Computed values

[HSE] Dy₂V₂O₇ in Fd-3m, no. 227: electronic dielectric constant = 5.53, n = 2.35, refractive index anisotropy (Δn) = 0.000, R (below E_g) = 0.163, electronic polarizability volume = 17.9 Å³ per formula unit
[r2SCAN+rVV10] BiMnSe₂Br in Pnma, no. 62: DOS effective mass m_d* of the conduction band = 0.55 m0, CB effective density of states at 300 K = 1e+19 cm⁻³, energy separation to the next conduction band of the same spin = 0.00 eV, hole eff. mass = 1.7 m0, hole DOS effective mass = 2.6 m0, effective valence band density of states (300 K) = 1.1e+20 cm⁻³
[r2SCAN+rVV10] C15H17N3O2S in P-1: effective electron mass at 20° to the b* axis = 1.1 m0, m_n* at 6° to the bc-plane normal = 2.8 m0, conduction-band effective mass at 19° from the c axis = 3.5 m0
[r²SCAN] La₁₀Ga₃Te₃ in P-62m, no. 189: atomic volume = 32.1 Å³/atom
[r2SCAN+U] CaMg14CoO16 in P4/mmm: rms atomic displacement of calcium per Cartesian direction at 298 K = 0.056 Å, rms atomic displacement of magnesium per Cartesian direction at 298 K = 0.066 Å, rms atomic displacement of cobalt per Cartesian direction at 298 K = 0.061 Å, rms atomic displacement of oxygen per Cartesian direction at 298 K = 0.065 Å
[r²SCAN] Mg₂Pt₃Al in Cmmm, no. 65 (remark: metallic, and in good metals electrons carry most of the heat): B/G = 1.99, v_l = 4.62 km/s, shear-wave speed c_s = 2.53 km/s, average sound speed v_avg = 2.82 km/s, T_Debye = 340 K, κ_ph,min = 0.88 W/m·K
[r²SCAN] Sr₂Hf₇O₁₆ in R-3, no. 148: optical dielectric constant calculated with r2SCAN = 4.23
[rigid-ion Morse (force field)] hexagonal germanium(IV) oxide, -3% uniaxial strain along [0001], other dimensions held: E_strain = 1.869 meV/atom, longitudinal stress in uniaxial tension (+) or compression (−) = -1.207 GPa